Simulation summary

Crystal  Symmetry  System  Method  Result
Pd8Ag2Bi  C2/m  -  r2SCAN  occupation n_4d per Pd atom 9.4; barycentre of the filled part of the Pd 4d band referenced to the Fermi energy -2.33 eV; occupation n_4d per Ag atom 9.8; barycentre of the filled part of the Ag 4d band referenced to the Fermi energy -4.25 eV; occupation n_6s per Bi atom 1.7; barycentre of the filled part of the Bi 6s band referenced to the Fermi energy -11.62 eV
Ba2Ag6ZnSn  R-3m  -  r2SCAN  electric field gradient (EFG) Vzz at zinc nuclei 6.90 ×10²¹ V/m²; ηQ(Zn) 0.00; abs(CQ) for Zn 20.4 MHz; highest Zn NQR frequency 6.11 MHz; electric field gradient (EFG) Vzz at tin nuclei 1.62 ×10²¹ V/m²; ηQ(Sn) 0.00
BaRh2Cu  R-3m  -  PET-OMAD-S (machine-learned potential)  VRH shear modulus G 31.28 GPa; E_VRH 82.13 GPa; second-order elastic constant C11 195.0 GPa; second-order elastic constant C12 60.28 GPa; second-order elastic constant C13 15.75 GPa; second-order elastic constant C33 119.1 GPa
1T-cobalt diselenide  -  2D form, 3-layer slab  LDA  cleaving energy 0.7 J/m^2